DFT results

crystal	symmetry	system	theory	remark	result	experiment
hcp strontium (Sr)	-	-	r2SCAN	-	entropy at 298.15 K 55.21 J/(mol K)	Sr (fcc, Fm-3m): standard entropy = 12.5 cal/(mol K)
Ca2MgIn5	I4/mmm	-	r2SCAN	-	energy above hull 85 meV/atom; cohesive energy 2.63 eV/atom; states at Fermi level 0.40 per eV per atom; unenhanced Sommerfeld coefficient 7.60 mJ/(mol K²); density 5.57 g/cm³	-
CsCoRu2O8	R-3	-	r²SCAN+U	-	energy above hull 86 meV/atom; states at Fermi level 0.67 per eV per atom; unenhanced Sommerfeld coefficient 19.0 mJ/(mol K²); density 4.26 g/cm³	-
tetragonal Co₆Pd(1 0 0) slab	I4/mmm	slab thickness = 5.1 Å	PBEsol+DMFT	-	electronic heat capacity coefficient γ 294.84 mJ/(mol K²)	-
MgCoGe2	Cmcm	-	r2SCAN	-	energy above hull 63 meV/atom; cohesive energy 3.67 eV/atom; states at Fermi level 0.33 per eV per atom; unenhanced Sommerfeld coefficient 3.16 mJ/(mol K²); density 6.30 g/cm³	-
orthorhombic LaSc₂Te₄	Cmcm	-	r²SCAN+rVV10	-	energy above hull 33 meV/atom; cohesive energy 4.81 eV/atom; states at Fermi level 0.47 per eV per atom; unenhanced Sommerfeld coefficient 7.70 mJ/(mol K²); density 5.86 g/cm³; formation energy with spin-orbit coupling -1.566 eV/atom	-
amorphous germanium-selenium (18 at.% Ge and 82 at.% Se)	-	-	r²SCAN+rVV10	a learned potential made the glass	vibrational entropy at 300 K 5.03 k_B per atom; zero-point energy 26.9 meV/atom	-
tetragonal Ca₂Pt₄ZnSi₃	P4̄m2	-	r2SCAN	-	energy above hull 0.0 meV/atom; cohesive energy 5.22 eV/atom; states at Fermi level 0.49 per eV per atom; unenhanced Sommerfeld coefficient 11.4 mJ/(mol K²); density 9.51 g/cm³; formation energy with spin-orbit coupling -0.961 eV/atom	-